Simulation summary

crystal & symmetry & theory & result \\
\hline
NbVO5 & P-1 & HSE06 hybrid DFT & conventional cell volume (14 atoms) 182.6 Å³; volume per atom 13.04 Å³ \\
rhombohedral Ce1 O4 Th1 & R$\bar{3}$m & HSE06 hybrid DFT & conventional cell volume (hexagonal axes) 248.2 Å³; number of formula units Z 3 \\